| Compound | Symmetry | Theory | Incompressibility [GPa] |
|---|---|---|---|
| monoclinic Sc2OSe2 | C2/m | r²SCAN | 67 |
| ScNi4Pd | F-43m | r²SCAN | 179 |
| IrSn2 | Fm-3m | r²SCAN | 130 |
| rhombohedral Rb2Ba2FeNb3O12 | R3m | r2SCAN+U | 125 |
| tetragonal NiFeTeO6 | P42nm | r2SCAN+U | 184 |
| tetragonal ZnInSb2 | I-42d | r2SCAN+rVV10 | 48 |
| rhombohedral LaCuPO | R-3m | MACE-MPA-0 (machine-learned potential) | 113 |
| trigonal Ba6NiZn | P-31c | PET-OMat-S (machine-learned potential) | 11 |